AMSET (on r²SCAN's bands) run on Na2GeS3 [P-1, triclinic] finished: electron mobility in the photodiode = 3.2 cm² V⁻¹ s⁻¹, photodiode hole mobility μ_h = 0.8 cm² V⁻¹ s⁻¹
AMSET (on r²SCAN's bands) run on NaInS2 [R-3m, rhombohedral], wavelength: 250, thickness: 2000, diameter: 50, bias: 3, gap: HSE06, bands: semilocal finished: electron mobility in the photodiode = 46.0 cm² V⁻¹ s⁻¹, photodiode hole mobility μ_h = 12.2 cm² V⁻¹ s⁻¹